First-principles data

At the r²SCAN+U level, Sr2La2Ni2O7 (C2/m, #12) shows a net moment per formula unit of 0.00 μB.